Simulation summary

Formula, Symmetry, Case, Theory, Remark, Result
NdMg2(100)/zirconium silicate (110) interface, -, -, r2SCAN+rVV10, -, minimum interfacial distance 2.00 Å; interfacial dipole energy -0.97 eV
Li3HoSb2, P-3m1, Eu replacing Ho (EuHo), r2SCAN with HSE06 band edges, "further charges may be stable; Its formation energy is below zero at every Fermi level, so either the crystal takes up this defect in bulk, or a competing phase that would limit it isn't listed", non-4f unpaired-electron count for net charge -1 7
Li3RhO4, Cmmm, -2% (010) biaxial strain, HSE, -, largest normal-mode wavenumber at the simulation cell's Brillouin-zone center 715.0 cm^-1; maximum site-projected spin moment 0.982 μB; strain energy Es 3.966 meV/atom; half-trace of the in-plane stress tensor (compression negative) -3.773 GPa
a-Zr0.34La0.31Mg0.24Hf0.11O1.33N0.18, -, -, r2SCAN+rVV10, a learned potential made the glass, "cv (harmonic, 100 K) 0.169 kJ/(kg K); cv (harmonic, 150 K) 0.255 kJ/(kg K); cv (harmonic, 200 K) 0.321 kJ/(kg K); cv (harmonic, 250 K) 0.367 kJ/(kg K); cv (harmonic, 300 K) 0.400 kJ/(kg K); cv (harmonic, 400 K) 0.440 kJ/(kg K)"